Within r2SCAN, intermetallic Nb2Re3 [#12] is found to have a lowest q = 0 optical phonon frequency ν_opt (minus sign if imaginary) of 111.0 1/cm.
magnesium copper zinc phosphide (Mg3Cu2Zn2P4) [#164] was studied in PET-MAD-S 1.6 (machine-learned potential), where its lowest q = 0 optical phonon frequency ν_opt (minus sign if imaginary) equals 46.09 1/cm.
Within GW (G0W0@r2SCAN), indium aluminum nitride (InAl2N3) [#36] is found to have a computed energy gap of 3.91 eV.
Within r2SCAN, intermetallic LaYCu2 [#38] is found to have an interband part of Im ε(ω) at a photon energy of 3 eV of 7.6 and an interband part of Im ε(ω) at a photon energy of 5 eV of 5.5.
C2/c CaGa4O7(20-1) on Pnma GeSe(100) was studied in r2SCAN+rVV10, where its work per unit area to separate the interface into two free surfaces equals 0.65 J/m^2, its minimum interfacial distance equals 1.84 Å and its interfacial dipole energy equals -0.15 eV.
Within r2SCAN, SiO2/Si(001) rough interface with As substituted for Si (1.69×10¹⁴ cm⁻²) (remark: another sort of site lies lower; a nearly equal site gives another shift; energies inside the oxide are probably several eV too high; an idealized interface; this method failed its lab check) is found to have a site energy when replacing silicon in the interior of SiO2, with the main interface site taken as zero of 6.55 eV and a site energy when replacing oxygen in the interior of SiO2, with the main interface site taken as zero of 1.13 eV.
FePtCuNi2 [Cm] (R3m order with 40% unlike pairs) was studied in PBEsol, where its net spin moment equals 0.78 μB/atom.
SnN2H6F4 [#14] was studied in HSE06, where its computed Eg (direct) equals 7.12 eV, its computed band gap with SOC equals 7.12 eV and its computed smallest same-k valence-to-conduction gap with SOC equals 7.12 eV.
Within r2SCAN+U, FeY2SbO7 [#74] (evaluated at temperature T = 300 K) is found to have a phonon frequency at 50% of cumulative κ_lat (grain size 100 nm) of 82 1/cm and a phonon frequency at 90% of cumulative κ_lat (grain size 100 nm) of 370 1/cm.
C6HI2N3O6 [#5] (at a pressure of 1.5 GPa) was studied in r2SCAN+D3(BJ), where its CBM effective mass equals 3.04 m_e.
Within r2SCAN, hafnium zirconium carbide (HfZr2C2) [#71] is found to have an electron occupation of the 5d subshell per hafnium atom of 2.8, an electron occupation of the 4d subshell per zirconium atom of 2.8, a band center ε_4d − EF of occupied Zr states of -2.63 eV, an electron occupation of the 2p subshell per carbon atom of 3.3 and a band center ε_2p − EF of occupied C states of -3.14 eV.
Within r2SCAN shifted to the HSE06 gap, ScAsSe [Pnma] is found to have an index of refraction for a-polarized light (589 nm) of 5.08, a refractive index at 589 nm for light polarized along b of 4.69 and a RI at 589 nm (along c) of 3.99.
Within r2SCAN+rVV10 shifted to the HSE06 gap, ordered BCl2I [#6] is found to have a direct absorption edge (α = 1 μm⁻¹) of 4.44 eV, a computed onset–gap separation (E_onset − E_gap) of 0.50 eV, a direct absorption edge (α = 10 μm⁻¹) of 4.60 eV, an α_direct at λ = 589 nm of 0.00 per μm and an ideal solar cell efficiency η (thickness L = 0.5 μm, direct absorption) of 0.0 %.
Within HSE06, sodium cerium nitride (NaCe2N3) [#71] is found to have a computed energy gap of 2.21 eV.
Within PET-OMat-S (machine-learned potential), MnCu3Fe6Al6 [C2] (+1% biaxial strain in the (010) plane, other dimensions held) is found to have an E_strained − E_unstrained of 2.508 meV per atom and an average in-plane stress (tensile positive) of 3.222 GPa.
Within r2SCAN, sodium erbium sulfide (NaErS2) [#166] (remark: 4f levels left out) is found to have a hull distance of 0.0 meV per atom and a crystallographic density Dx of 4.78 g cm⁻³.